Computed values

Ba1 In2 Rh2 (space group I4/mmm, No. 139); r²SCAN; bare conduction-electron plasma energy E_p 2.20 eV; lowest plasmon excitation energy 10.93 eV; localised surface plasmon Q factor (−ε_1/ε_2) for 633 nm light 0.43; absorptance averaged over the solar spectrum in the opaque limit 40 %; visible light transmission (VLT) through a 10 nm film 32 %; bandwidth of hyperbolic dispersion 0.00 eV
Cu3 Zn1 (space group I4/mmm, No. 139); r²SCAN; bare conduction-electron plasma energy E_p 9.50 eV; lowest principal unscreened plasma frequency 9.39 eV; lowest plasmon excitation energy 10.53 eV; localised surface plasmon Q factor (−ε_1/ε_2) for 633 nm light 6.3; absorptance averaged over the solar spectrum in the opaque limit 16 %; visible light transmission (VLT) through a 10 nm film 53 %
Ir2GeSi (space group P21/c); r²SCAN; bare conduction-electron plasma energy E_p 3.82 eV; lowest principal unscreened plasma frequency 2.60 eV; lowest plasmon excitation energy 22.21 eV; absorptance averaged over the solar spectrum in the opaque limit 55 %; visible light transmission (VLT) through a 10 nm film 34 %; bandwidth of hyperbolic dispersion 0.06 eV
CaLaNiSi (space group R3m); r2SCAN+rVV10; bare conduction-electron plasma energy E_p 2.94 eV; lowest principal unscreened plasma frequency 1.91 eV; lowest plasmon excitation energy 12.17 eV; localised surface plasmon Q factor (−ε_1/ε_2) for 633 nm light 0.31; absorptance averaged over the solar spectrum in the opaque limit 44 %; visible light transmission (VLT) through a 10 nm film 42 %
Ir2ZnIn2 (space group C2/c); r²SCAN; bare conduction-electron plasma energy E_p 3.15 eV; lowest principal unscreened plasma frequency 2.43 eV; lowest plasmon excitation energy 13.67 eV; localised surface plasmon Q factor (−ε_1/ε_2) for 633 nm light 0.09; absorptance averaged over the solar spectrum in the opaque limit 45 %; visible light transmission (VLT) through a 10 nm film 28 %
Nb3 Ti1 (space group Fm-3m, No. 225); r²SCAN; bare conduction-electron plasma energy E_p 7.24 eV; lowest plasmon excitation energy 10.33 eV; localised surface plasmon Q factor (−ε_1/ε_2) for 633 nm light 0.25; absorptance averaged over the solar spectrum in the opaque limit 33 %; visible light transmission (VLT) through a 10 nm film 26 %; avg. Im ε_inter for λ from 800 to 2500 nm 30
Al4 Ga3 Zn1 (space group Pmna, No. 53); r²SCAN; bare conduction-electron plasma energy E_p 10.00 eV; lowest plasmon excitation energy 14.79 eV; localised surface plasmon Q factor (−ε_1/ε_2) for 633 nm light 2.7; absorptance averaged over the solar spectrum in the opaque limit 8 %; visible light transmission (VLT) through a 10 nm film 8 %; bandwidth of hyperbolic dispersion 0.00 eV
Si1 Sr2 Zn1 (space group Amm2, No. 38); r²SCAN; bare conduction-electron plasma energy E_p 1.95 eV; lowest principal unscreened plasma frequency 1.88 eV; lowest plasmon excitation energy 10.97 eV; absorptance averaged over the solar spectrum in the opaque limit 56 %; visible light transmission (VLT) through a 10 nm film 42 %; bandwidth of hyperbolic dispersion 0.00 eV
Ta3C (space group R-3m); r²SCAN; bare conduction-electron plasma energy E_p 4.14 eV; lowest principal unscreened plasma frequency 2.94 eV; absorptance averaged over the solar spectrum in the opaque limit 43 %; visible light transmission (VLT) through a 10 nm film 25 %; bandwidth of hyperbolic dispersion 0.00 eV
Mg2 Pd5 Si2 Zn1 (space group P4/mbm, No. 127); r²SCAN; bare conduction-electron plasma energy E_p 4.36 eV; lowest principal unscreened plasma frequency 3.72 eV; lowest plasmon excitation energy 17.28 eV; localised surface plasmon Q factor (−ε_1/ε_2) for 633 nm light 0.67; absorptance averaged over the solar spectrum in the opaque limit 35 %; visible light transmission (VLT) through a 10 nm film 40 %
Al1 Rh3 (space group P6_3/mmc, No. 194); r²SCAN; bare conduction-electron plasma energy E_p 3.81 eV; lowest principal unscreened plasma frequency 3.70 eV; lowest plasmon excitation energy 21.39 eV; localised surface plasmon Q factor (−ε_1/ε_2) for 633 nm light 0.46; absorptance averaged over the solar spectrum in the opaque limit 31 %; visible light transmission (VLT) through a 10 nm film 16 %
In2Bi (space group I4/mmm); r2SCAN+rVV10; bare conduction-electron plasma energy E_p 8.71 eV; lowest principal unscreened plasma frequency 8.30 eV; lowest plasmon excitation energy 11.39 eV; localised surface plasmon Q factor (−ε_1/ε_2) for 633 nm light 1.1; absorptance averaged over the solar spectrum in the opaque limit 18 %; visible light transmission (VLT) through a 10 nm film 15 %
Ir1 Ni3 (space group Pm-3m, No. 221); r²SCAN; bare conduction-electron plasma energy E_p 6.38 eV; localised surface plasmon Q factor (−ε_1/ε_2) for 633 nm light 0.57; absorptance averaged over the solar spectrum in the opaque limit 26 %; visible light transmission (VLT) through a 10 nm film 16 %; avg. Im ε_inter for λ from 800 to 2500 nm 47
Co2 Hf1 Mg1 (space group P4/mmm, No. 123); r²SCAN; bare conduction-electron plasma energy E_p 2.79 eV; lowest plasmon excitation energy 14.60 eV; absorptance averaged over the solar spectrum in the opaque limit 44 %; visible light transmission (VLT) through a 10 nm film 22 %; avg. Im ε_inter for λ from 800 to 2500 nm 36
La2 Pt1 Zn7 (space group P-4m2, No. 115); r²SCAN; bare conduction-electron plasma energy E_p 4.29 eV; lowest principal unscreened plasma frequency 3.30 eV; lowest plasmon excitation energy 12.54 eV; localised surface plasmon Q factor (−ε_1/ε_2) for 633 nm light 0.67; absorptance averaged over the solar spectrum in the opaque limit 33 %; visible light transmission (VLT) through a 10 nm film 29 %
Mg2 Pd4 Sr3 (space group C2/m, No. 12); r²SCAN; bare conduction-electron plasma energy E_p 4.10 eV; lowest principal unscreened plasma frequency 3.39 eV; lowest plasmon excitation energy 6.35 eV; localised surface plasmon Q factor (−ε_1/ε_2) for 633 nm light 0.58; absorptance averaged over the solar spectrum in the opaque limit 39 %; visible light transmission (VLT) through a 10 nm film 48 %